Calculated properties

PET-MAD-S 1.6 (machine-learned potential) predicts that RuCu$_3$Al$_3$ [R3m, rhombohedral] has a unit cell volume (hexagonal axes, 21 atoms) of 282.4 Å³.

r2SCAN+rVV10 predicts that Ba$_3$Ag$_2$Bi$_4$ [C2/m, monoclinic] has a unit cell volume (Z = 2) of 608.0 Å³ and a volume per atom of 33.78 Å³.

DFT (r2SCAN) predicts that Gd$_2$ICl$_5$ [Pm, monoclinic] has a unit cell volume of 231.9 Å³ and a number of formula units Z of 1.

MACE-MPA-0 (machine-learned potential) gives TiYAl2O6 [R32] a unit cell volume (hexagonal axes) of 298.3 Å³, a number of atoms in the cell of 30 and a volume per atom of 9.943 Å³.